ZnHg₃Cd₂S₆ in Cm by GGA-PBEsol → volume of the conventional unit cell (24 atoms) 578.9 Å³
Ni₆FeGe in Fm3̄m by r2SCAN meta-GGA → volume of the conventional unit cell (32 atoms) 351.0 Å³
AlKSeTe in Cc by GGA-PBEsol → volume of the conventional unit cell 507.6 Å³, number of atoms in the cell 16
CuAu₂ in I4/mmm by MACE-MPA-0 (machine-learned potential) → volume of the conventional unit cell 96.79 Å³, number of formula units Z 2, volume per atom 16.13 Å³
Sr₂Cl in P3̄m1 by r2SCAN meta-GGA → volume of the conventional unit cell (Z = 1) 113.9 Å³
Ni2Cu5 in C2/m by GGA-PBEsol → volume of the conventional unit cell (Z = 2) 154.1 Å³
ordered Hf₀.₅Zr₀.₅O₂ in I4₁/a by r2SCAN meta-GGA → volume of the conventional unit cell 267.0 Å³, number of atoms in the cell 24, volume per atom 11.13 Å³
PdPt3Ge2Si2 in Pm by PET-OMat-S (machine-learned potential) → volume of the conventional unit cell (16 atoms) 256.5 Å³
AuLi₂F₅ in Cmcm by SevenNet-l3i5+D3(BJ) (machine-learned potential) (remark: doubtful: it relaxed to a cell whose proportions differ from the given one's by over 8%) → volume of the conventional unit cell 436.1 Å³, number of formula units Z 4
Pt₉Ti₂Mg in P4/mmm by EAM (force field) → volume of the conventional unit cell (Z = 1) 186.6 Å³
LuLaMgO₄ in I4mm by MS2 → volume of the conventional unit cell (Z = 2) 174.1 Å³
MgLi₂Sb in P6₃/mmc by PET-MAD-S 1.6 (machine-learned potential) → volume of the conventional unit cell 173.6 Å³, number of atoms in the cell 8
lead tetragermanate in C2 by r2SCAN meta-GGA → volume of the conventional unit cell 356.9 Å³, number of formula units Z 2, volume per atom 12.75 Å³
Ba2TiO4 in I4/mmm by GGA-PBE → volume of the conventional unit cell (14 atoms) 221.0 Å³
MoKCs₂Br₆ in Fm3̄m by r²SCAN+U+rVV10 → volume of the conventional unit cell (Z = 4) 1446 Å³, volume per atom 36.16 Å³
UY₂O₆ in P3̄m1 by r2SCAN meta-GGA → volume of the conventional unit cell 115.0 Å³, number of atoms in the cell 9, volume per atom 12.78 Å³
Sn₃TiS₄Se₄ in C2/m by DFT-LDA → volume of the conventional unit cell 557.9 Å³, number of formula units Z 2
WVSi₂ in P1 by r2SCAN meta-GGA → volume of the conventional unit cell (44 atoms) 581.7 Å³, volume per atom 13.22 Å³
SnGe3O8 in R-3 by GGA-PBEsol → volume of the conventional unit cell (hexagonal axes) 334.8 Å³, number of atoms in the cell 36
Pt3Cu in P63/mmc by SOGGA → volume of the conventional unit cell (Z = 2) 112.5 Å³
Zn4SSe2Te in Cm by r2SCAN meta-GGA → volume of the conventional unit cell 371.9 Å³, number of formula units Z 2
Sn₃CuNi in P3m1 by PET-OMat-S (machine-learned potential) → volume of the conventional unit cell (5 atoms) 103.2 Å³, volume per atom 20.64 Å³
TlLiRbSb in R3m by r2SCAN meta-GGA → volume of the conventional unit cell (hexagonal axes, Z = 3) 410.6 Å³
rutile SnO2 in P42/mnm by GGA-PBEsol → volume of the conventional unit cell 73.28 Å³, number of formula units Z 2, volume per atom 12.21 Å³